Computed values

According to r2SCAN+rVV10, Sr2CaP2 in Ibam has a shear modulus of 21.4 GPa, a modulus of elasticity of 54.9 GPa, a Poisson's ratio σ of 0.28, a D_calc of 3.09 g cm⁻³, a bulk modulus of elasticity of 41.0 GPa and a universal elastic anisotropy index of 0.15.

At the r2SCAN meta-GGA level, cubic V2WMo in Fm-3m, No. 225 shows a shear modulus of 63 GPa and a modulus of elasticity of 175 GPa.

According to r2SCAN meta-GGA, tetragonal ThPt2Si2 in P4/nmm, No. 129 has a shear modulus of 73 GPa and a modulus of elasticity of 192 GPa.

According to r2SCAN+rVV10, Na5Nd4Si4O16F in I-4 has a shear modulus of 44 GPa and a modulus of elasticity of 115 GPa.